{"formula": "C10H8CoN2S2", "sg": "C2/c", "xc": "r2SCAN+rVV10", "total magnetic moment per formula unit [μB]": 0.00}
{"formula": "MgTiNi2Sb2", "sg": "I-42d", "xc": "r2SCAN+rVV10", "total magnetic moment per formula unit [μB]": 0.00}
{"formula": "GdZnAsO", "sg": "P4/nmm", "xc": "LDA+U+SOC", "remark": "other calculations of this phase find no net moment", "total magnetic moment per formula unit [μB]": 6.95}
{"formula": "SnWO4", "sg": "P2/c", "xc": "r2SCAN", "total magnetic moment per formula unit [μB]": 0.00}
{"formula": "LaCr2Si2", "sg": "I4/mmm", "xc": "PBEsol", "total magnetic moment per formula unit [μB]": 0.00}
{"formula": "Rh2IrPt6", "sg": "P-1", "xc": "r2SCAN", "total magnetic moment per formula unit [μB]": 4.34}
{"formula": "Ge2IrO6", "sg": "P42/mnm", "xc": "r2SCAN", "remark": "the magnetic order is undecided", "total magnetic moment per formula unit [μB]": 0.00}
{"formula": "Sc2ZrN3", "sg": "P-3m1", "xc": "r2SCAN", "total magnetic moment per formula unit [μB]": 0.00}
{"formula": "Ba2N", "sg": "P-6m2", "xc": "rev-vdW-DF2", "remark": "the magnetic order is undecided", "total magnetic moment per formula unit [μB]": 0.25}
{"formula": "BaO", "sg": "F-43m", "xc": "r2SCANh", "total magnetic moment per formula unit [μB]": 0.00}
{"formula": "HfSiAs", "sg": "I4/mmm", "xc": "r2SCAN", "total magnetic moment per formula unit [μB]": 0.00}
{"formula": "KSrSbO3", "sg": "P213", "xc": "r2SCAN", "total magnetic moment per formula unit [μB]": 0.00}